Calculated properties

With HSE06, we obtain for Ta₂Co₂Ag (space group P4/mbm) a unit cell volume of 145.1 Å³, a number of atoms in the cell of 10 and a volume per atom of 14.51 Å³.